formula  space group  theory  result
InAsN₂  P4̄m2, #115  DFT (PBE)  cell volume V (Z = 1) 60.58 Å³
ZnHg₄Se₂Te₃  I4̄m2, #119  SevenNet-l3i5 (machine-learned potential)  cell volume 658.7 Å³; number of formula units Z 2